{"compound": "tetragonal Pd9SnSb2", "space_group": "P4/mmm", "method": "r²SCAN", "unscreened intraband plasma energy [eV]": 3.81, "unscreened plasma energy (minimum over polarisation directions) [eV]": 3.26, "ħω of the lowest plasmon [eV]": 13.88, "plasmonic quality factor −ε_1/ε_2 at 633 nm": 0.23, "total solar absorptance of an opaque surface [%]": 38, "visible light transmission (VLT) through a 10 nm film [%]": 17}
{"compound": "HfZrCo2", "space_group": "P4/mmm", "method": "r²SCAN", "unscreened intraband plasma energy [eV]": 4.79, "ħω of the lowest plasmon [eV]": 14.55, "total solar absorptance of an opaque surface [%]": 50, "visible light transmission (VLT) through a 10 nm film [%]": 27, "spectral width of the indefinite-permittivity range [eV]": 0.00, "mean imaginary dielectric constant ε₂ due to interband transitions at wavelengths of 800 to 2500 nm": 17}
{"compound": "LiMg2In3", "space_group": "Cmmm", "method": "r²SCAN", "unscreened intraband plasma energy [eV]": 7.99, "unscreened plasma energy (minimum over polarisation directions) [eV]": 7.40, "ħω of the lowest plasmon [eV]": 11.44, "plasmonic quality factor −ε_1/ε_2 at 633 nm": 0.91, "total solar absorptance of an opaque surface [%]": 20, "visible light transmission (VLT) through a 10 nm film [%]": 21}
{"compound": "tetragonal RhAu4", "space_group": "I4/m", "method": "r²SCAN", "unscreened intraband plasma energy [eV]": 4.36, "unscreened plasma energy (minimum over polarisation directions) [eV]": 4.15, "ħω of the lowest plasmon [eV]": 22.72, "plasmonic quality factor −ε_1/ε_2 at 633 nm": 0.23, "total solar absorptance of an opaque surface [%]": 38, "visible light transmission (VLT) through a 10 nm film [%]": 17}
{"compound": "orthorhombic IrGe", "space_group": "Pnma", "method": "r²SCAN", "unscreened intraband plasma energy [eV]": 5.06, "unscreened plasma energy (minimum over polarisation directions) [eV]": 3.62, "ħω of the lowest plasmon [eV]": 21.42, "total solar absorptance of an opaque surface [%]": 51, "visible light transmission (VLT) through a 10 nm film [%]": 30, "spectral width of the indefinite-permittivity range [eV]": 0.04}
{"compound": "cubic InGa4Bi", "space_group": "F-43m", "method": "r²SCAN", "unscreened intraband plasma energy [eV]": 9.62, "ħω of the lowest plasmon [eV]": 12.90, "plasmonic quality factor −ε_1/ε_2 at 633 nm": 2.6, "total solar absorptance of an opaque surface [%]": 10, "visible light transmission (VLT) through a 10 nm film [%]": 10, "mean imaginary dielectric constant ε₂ due to interband transitions at wavelengths of 800 to 2500 nm": 97}
{"compound": "HgMnTe2", "space_group": "R3m", "method": "r2SCAN+rVV10", "unscreened intraband plasma energy [eV]": 3.51, "unscreened plasma energy (minimum over polarisation directions) [eV]": 3.39, "ħω of the lowest plasmon [eV]": 15.51, "plasmonic quality factor −ε_1/ε_2 at 633 nm": 0.02, "total solar absorptance of an opaque surface [%]": 50, "visible light transmission (VLT) through a 10 nm film [%]": 35}
{"compound": "ZrTaAl2", "space_group": "Pnma", "method": "r²SCAN", "unscreened intraband plasma energy [eV]": 3.15, "unscreened plasma energy (minimum over polarisation directions) [eV]": 2.56, "ħω of the lowest plasmon [eV]": 17.61, "total solar absorptance of an opaque surface [%]": 45, "visible light transmission (VLT) through a 10 nm film [%]": 24, "spectral width of the indefinite-permittivity range [eV]": 0.00}
{"compound": "hexagonal ErMgPd", "space_group": "P-62m", "method": "r²SCAN", "unscreened intraband plasma energy [eV]": 3.52, "unscreened plasma energy (minimum over polarisation directions) [eV]": 2.93, "ħω of the lowest plasmon [eV]": 11.97, "plasmonic quality factor −ε_1/ε_2 at 633 nm": 0.55, "total solar absorptance of an opaque surface [%]": 33, "visible light transmission (VLT) through a 10 nm film [%]": 33}
{"compound": "ScRuP", "space_group": "Pnma", "method": "r²SCAN", "unscreened intraband plasma energy [eV]": 2.30, "unscreened plasma energy (minimum over polarisation directions) [eV]": 2.04, "ħω of the lowest plasmon [eV]": 20.23, "total solar absorptance of an opaque surface [%]": 50, "visible light transmission (VLT) through a 10 nm film [%]": 25, "spectral width of the indefinite-permittivity range [eV]": 0.00}
{"compound": "tetragonal Cs3In2I5Br2", "space_group": "I4/mmm", "method": "r2SCAN+rVV10", "unscreened intraband plasma energy [eV]": 2.40, "unscreened plasma energy (minimum over polarisation directions) [eV]": 0.18, "ħω of the lowest plasmon [eV]": 1.43, "interband transition threshold [eV]": 2.35, "photon-energy span of the clear window above the plasmon [eV]": 0.93, "total solar absorptance of an opaque surface [%]": 73}
{"compound": "hexagonal Mg5Ga", "space_group": "P-6m2", "method": "r²SCAN", "unscreened intraband plasma energy [eV]": 6.81, "unscreened plasma energy (minimum over polarisation directions) [eV]": 6.74, "ħω of the lowest plasmon [eV]": 11.59, "plasmonic quality factor −ε_1/ε_2 at 633 nm": 2.5, "total solar absorptance of an opaque surface [%]": 12, "visible light transmission (VLT) through a 10 nm film [%]": 20}